Calculated properties

crystal & space group & system & theory & remark & isotropic aggregate VS [km/s] & Debye temperature from elastic constants [K] \\
\hline
InAl4N5 & #44 & - & r²SCAN & - & 5.115 & 754.2 \\
BaSrCa2Au4Ag4 & #12 & - & PET-OMat-S (machine-learned potential) & - & 1.307 & 148.2 \\
Hf2Ir2Co2InGa & I-4 & - & PET-OMat-S (machine-learned potential) & - & 2.107 & 279.5 \\
MnNi7 & #166 & cell parameters taken from MnPd7 & PBEsol & - & 2.245 & 297.8 \\
Ba3SrHf2SeS7 & P1 & - & PBEsol & - & 1.563 & 168.8 \\
Cd3HgSeS3 & #46 & - & MACE-MPA-0 (machine-learned potential) & - & 1.604 & 178.4 \\
CuInSn & #42 & - & PET-OMAD-S (machine-learned potential) & - & 1.570 & 190.8 \\
BaMg2Pb3S6 & #12 & - & PBEsol & - & 2.162 & 249.3 \\
Ta2Mo4RuIr & #47 & - & PBEsol & - & 2.884 & 385.1 \\
Hg2Cd2S2TeSe & #1 & - & PET-OMAD-S (machine-learned potential) & - & 1.459 & 161.2 \\
MgTaCu2 & Pmmm & - & HSE06 & - & 2.297 & 309.1 \\
Pb2SbAsO4I2 & #38 & - & PBEsol & - & 1.303 & 159.2 \\
Cs2La2ZnCdTe6 & #38 & - & SevenNet-l3i5 (machine-learned potential) & - & 1.130 & 108.9 \\
LaYNi8Ge2 & #71 & - & MACE-MPA-0 (machine-learned potential) & - & 2.761 & 377.3 \\
In4AlP4Sb & Imm2 & - & PBEsol & - & 2.533 & 284.6 \\
CdGaBiTe2Se2 & C2 & - & PBEsol & - & 1.256 & 139.7 \\
Sr2CuPdCl8 & #69 & - & PBEsol & not the ground state & 1.882 & 217.4 \\
Al8PAs6Sb & #160 & - & PBEsol & - & 3.242 & 376.3 \\
Zr8Al3In & #44 & - & MACE-MPA-0 (machine-learned potential) & - & 2.907 & 350.4 \\
Co4Pt2Cu & #166 & - & PBEsol & - & 2.898 & 417.8 \\
HfZrTi4N6 & #8 & - & MACE-MPA-0 (machine-learned potential) & - & 4.258 & 644.8 \\
TiFeCoSi & #93 & - & SevenNet-0 (machine-learned potential) & - & 2.976 & 440.5 \\
Ni6InGaN & P42/mmc & - & PET-OMat-S (machine-learned potential) & - & 2.424 & 359.4 \\
Zn3CdSb4P4 & #1 & - & MACE-MPA-0 (machine-learned potential) & - & 1.730 & 197.0 \\
Y3Sc3P2As3Sb & #8 & - & r²SCAN & - & 3.342 & 388.1 \\
RbCdIrBr4Cl2 & #5 & - & HISS & - & 1.251 & 130.1 \\
ScVO3 & #148 & - & PBEsol & - & 3.548 & 541.7 \\
ZrU3S4Se4 & #6 & - & MACE-MPA-0 (machine-learned potential) & - & 2.243 & 271.9 \\
KRb2Tl3I6 & #12 & - & PET-OMAD-S (machine-learned potential) & - & 1.090 & 103.4 \\
In2ScAlO6 & #12 & - & PBEsol & - & 3.852 & 575.0 \\
SnPbCl4 & #2 & - & SevenNet-l3i5 (machine-learned potential) & - & 1.184 & 124.5 \\
Sc6HfZrO2 & Cm & - & r²SCAN & - & 3.127 & 388.0 \\